Al9Cu3Ca2 in C2/c was studied in r2SCAN, where its ħω_p equals 3.09 eV, its v_F,rms equals 3.99 ×10⁵ m/s, its ρ_0λ product equals 22.2 ×10⁻¹⁶ Ω m², its minimum plasma energy ħω_p equals 2.93 eV, its ω_p,max equals 3.38 eV and its electrical resistivity times electron mean free path (ρ·λ) for transport along the best axis equals 19.1 ×10⁻¹⁶ Ω m².